Task: estimate the r2SCAN+rVV10 result for a Ge(110) (Fd3̄m)/CdS(110) (F4̄3m) heterostructure (remark: this method missed its lab check).
Answer: conduction offset (film less substrate) 0.47 eV
When the interface of Ge with CdS is measured, the conduction band offset is 0 eV (in size, amorphous Ge on cleaved CdS, photoemission).

Q: What does r2SCAN+rVV10 give for F-43m ZnSe(110) on F-43m AlP(110) (remark: this method missed its lab check)?
A: The conduction offset (film less substrate) is -0.04 eV.

Q: What does r2SCAN+rVV10 with HSE06 band edges give for P-3m1 BaMg2Bi2(0001) on Pnnm RuP2(101)?
A: The conduction offset (film less substrate) is -0.03 eV.

Task: estimate the r2SCAN+rVV10 with HSE06 band edges result for a ZnSe(100) (F4̄3m)/GaAs(100) (F4̄3m) heterostructure, fit 2 (remark: this method missed its lab check).
Answer: conduction offset (film less substrate) 0.42 eV
When the interface of GaAs with ZnSe is measured, the conduction band offset is 0.05 eV (in size, crystalline ZnSe on GaAs(100), photoemission).

Task: estimate the r2SCAN+rVV10 with HSE06 band edges result for a CuInSe₂(110) (I4̄2d)/AlAs(110) (F4̄3m) heterostructure (remark: this method missed its lab check).
Answer: conduction offset (film less substrate) -1.03 eV

Task: estimate the r2SCAN+rVV10 with HSE06 band edges result for a CaMg₂Bi₂(0001) (P3̄m1)/AlGaAs₂(001) (P4̄m2) [zincblende (100)] heterostructure.
Answer: conduction offset (film less substrate) -0.39 eV

Task: estimate the HSE result for I-42d CuAlTe2(110) on F-43m CdS(110) (remark: this method missed its lab check).
Answer: conduction offset (film less substrate) 1.62 eV

Task: estimate the r2SCAN+rVV10 with HSE06 band edges result for Pm-3m Sr3BiN(110) on P21/m ZrSe3(001).
Answer: conduction offset (film less substrate) 0.38 eV